| Formula | Space group | Method | Remark | Result |
|---|---|---|---|---|
| NiCu2Li | P4/mmm | GGA-PBEsol | - | volume of the unit cell (Z = 1) 44.20 Å³ |
| CaLaLuZn | I4/mmm | BEEF-vdW | - | cell volume V (Z = 4) 502.4 Å³; volume per atom 31.40 Å³ |
| LiSr2Co3O6 | Fmmm | PBE+U | - | volume of the unit cell 1206 Å³; number of atoms in the cell 96 |
| Mg4ZnSe5 | I-4m2 | PET-OMat-S (machine-learned potential) | - | unit cell volume 525.8 Å³; number of formula units Z 2; volume per atom 26.29 Å³ |
| CaAgBi | F-43m | r²SCAN+rVV10 | - | unit cell volume 326.5 Å³; number of atoms in the cell 12 |
| C11b niobium disilicide | - | DFT-LDA | - | cell volume V (Z = 2) 85.52 Å³ |
| NiRhCo8 | P4/m | r²SCAN+rVV10 | - | cell volume (Z = 1) 110.6 Å³; volume per atom 11.06 Å³ |
| Ge2ZrHfO6 | Pmm2 | r²SCAN | - | volume of the unit cell 138.7 Å³; number of formula units Z 1 |
| TiNb2TaC4 | P2/m | GGA-PBEsol | - | cell volume V (8 atoms) 85.88 Å³ |
| NbVN2 | Pmm2 | PET-OMat-S (machine-learned potential) | - | unit cell volume (4 atoms) 39.68 Å³ |
| Sc2Pd4InSn | R-3m | r²SCAN | - | conventional cell volume (hexagonal axes, Z = 3) 418.6 Å³ |
| PdSc6S4 | Cmcm | r²SCAN | - | unit cell volume (44 atoms) 824.1 Å³; volume per atom 18.73 Å³ |
| LaPdGe | Imm2 | r²SCAN | - | conventional cell volume (36 atoms) 797.0 Å³ |
| Au3Ag2 | C2/m | r²SCAN+rVV10 | - | volume of the unit cell 170.9 Å³; number of atoms in the cell 10 |
| Au2Pd3In | P-6m2 | SevenNet-l3i5 (machine-learned potential) | - | unit cell volume (Z = 1) 105.9 Å³; volume per atom 17.66 Å³ |
| Li2CoSiO4 | I-4 | r²SCAN+U | - | unit-cell volume 164.3 Å³; number of atoms in the cell 16 |
| Mo3S2Se3Te | Cm | rVV10 | - | unit cell volume 381.9 Å³; number of atoms in the cell 18 |
| Cu4AlVO8 | P2/m | SevenNet-l3i5 (machine-learned potential) | - | unit cell volume (14 atoms) 146.3 Å³ |
| MoPtNi | Imm2 | GGA-PBEsol | - | unit cell volume (6 atoms) 80.84 Å³ |
| TaIr2 | Cmcm | PET-OMat-S (machine-learned potential) | - | volume of the conventional unit cell 187.1 Å³; number of formula units Z 4 |
| LuScSi2O7 | C2 | BEEF-vdW | - | volume of the unit cell 272.4 Å³; number of atoms in the cell 22 |
| Cs3Na5Te8 | Cm | GGA-PBEsol | doubtful: the cells may differ in a second way, such as a distortion that only some of them made, so their differences needn't come from the stated change | volume of the conventional unit cell 1189 Å³; number of formula units Z 2 |
| CsRh4GeSiAs | Pmmm | r²SCAN | - | unit-cell volume (48 atoms) 992.6 Å³ |
| MgRuGa | I4mm | HISS | - | conventional cell volume 90.92 Å³; number of formula units Z 2 |
| NaBi2 | C2/m | r²SCAN+rVV10 | - | conventional cell volume (Z = 4) 398.3 Å³ |
| GaCrSe3 | R3m | r²SCAN+rVV10 | - | conventional cell volume (hexagonal axes, 15 atoms) 334.1 Å³; volume per atom 22.27 Å³ |
| rock-salt scandium monoantimonide | Fm-3m | GGA-PBE | - | unit-cell volume (8 atoms) 204.1 Å³ |
| LaZnGa | P63/mmc | r²SCAN | - | cell volume (6 atoms) 140.8 Å³ |
| Rb2Sn2PBi | P3m1 | r²SCAN | - | cell volume V 218.0 Å³; number of atoms in the cell 6 |
| Hf2Fe2Cu | C2/c | GGA-PBEsol | - | volume of the unit cell (20 atoms) 294.6 Å³ |
| titanium(IV) fluoride (TiF4) | I4122 | r²SCAN | - | cell volume V 866.8 Å³; number of formula units Z 8 |
| HoIr2 | Fd-3m | r²SCAN+D3 | - | unit-cell volume (Z = 8) 418.1 Å³; volume per atom 17.42 Å³ |